Simulation summary

Within r2SCAN+rVV10, C8H16Ag2N8Pt (P-1) is found to have a mean Bader basin volume (Ag) of 25.0 Å³, a mean Bader basin volume (Pt) of 19.3 Å³, a mean Bader basin volume (C) of 10.1 Å³, a mean Bader basin volume (N) of 16.6 Å³ and a mean Bader basin volume (H) of 4.7 Å³.

Hf2NiSi3 (Fmmm) was studied in r²SCAN, where its mean Bader charge (Hf) equals 1.63 e, its mean Bader charge (Ni) equals -1.38 e and its mean Bader charge (Si) equals -0.62 e.

Within r2SCAN shifted to the HSE06 gap, Fr2AgCuF6 (I4/mmm) is found to have a refractive index at 589 nm (across c) of 2.76 and a refractive index at 589 nm (along c) of 5.48.

Within r2SCAN with HSE06 band edges, a Mg substitutional on Al in Ca4Al2Si2O11 (C2) (at the allowed chemical potentials that minimize its formation energy) (remark: further charges may be stable) is found to have a formation energy with Fermi level at valence band top (charge +1) of 1.50 eV, a formation energy with Fermi level at valence band top (charge 0) of 1.39 eV and a formation energy with Fermi level at valence band top (charge -1) of 2.86 eV.

Within r²SCAN, lanthanum yttrium oxide (LaYO3) (P21/m) is found to have a static dielectric constant of 12.4. As measured, LaYO3 (Pnma) has a static permittivity of 29 (film, La2O3 and Y2O3 combined 1:1).

P-type carriers in La6MgGe2S14 (P3) was studied in r2SCAN+SOC, where its Seebeck coefficient at 300 K (doping 1e+18 per cm³) equals 481 μV/K, its Seebeck coefficient at 300 K (doping 1e+19 per cm³) equals 287 μV/K, its Seebeck coefficient at 300 K (doping 1e+20 per cm³) equals 127 μV/K and its Seebeck coefficient at 300 K (doping 1e+21 per cm³) equals 41 μV/K.

The (001) face of TiRu2OsAl2 (Pmma) was studied in r²SCAN (remark: on the second side of (001), next to Al and Ru), where its barrier to splitting adsorbed N2 in r2SCAN equals 2.10 eV, its barrier to splitting gaseous N2 in r2SCAN equals 1.13 eV, its energy of N2's fragments side by side in r2SCAN equals -0.63 eV and its transition-state energy for splitting N2 in r2SCAN equals 1.130 eV.

B1 barium oxide was studied in r2SCANh, where its calculated band gap equals 3.12 eV. Measurements on it find a band gap of 3.8 eV.